Calculated properties

Cs2PtH3F3 (#42) / PBEsol / cell volume (36 atoms): 678.2 Å³
Ti3B2O (#12) / r2SCAN / cell volume: 258.7 Å³ / number of formula units Z: 4 / volume per atom: 10.78 Å³
RuCu3 (#225) / r2SCAN / cell volume: 197.5 Å³ / number of formula units Z: 4
InAlAsSb (#59) / PBEsol / cell volume: 177.8 Å³ / number of formula units Z: 2 / volume per atom: 22.23 Å³
NaPt3B (#191) / PET-OMAD-S (machine-learned potential) / cell volume: 145.8 Å³ / number of atoms in the cell: 10 / volume per atom: 14.58 Å³
ZrCu3S4 (#215) / optB88-vdW / cell volume: 173.0 Å³ / number of formula units Z: 1
VNbCB (#160) / LDA / cell volume (hexagonal axes, Z = 3): 122.3 Å³
MgCd2Zn3S6 (#157) / PBEsol / cell volume: 258.5 Å³ / number of atoms in the cell: 12 / volume per atom: 21.54 Å³
SbGa3O6 (#146) / PBEsol / cell volume (hexagonal axes, Z = 3): 325.5 Å³
Zr3Co3Ge2Si (#189) / PET-OMat-S (machine-learned potential) / cell volume (Z = 1): 137.7 Å³
BaBiS2F (#129) / r2SCAN / cell volume (Z = 2): 249.0 Å³ / volume per atom: 24.90 Å³
GaZrTe3 (#148) / r²SCAN+rVV10 / cell volume (hexagonal axes, 30 atoms): 926.7 Å³